DFT results

Task: estimate the PBE+U result for Mn3Fe4HgO12 (C2/m).
Answer: conventional cell volume (40 atoms) 427.2 Å³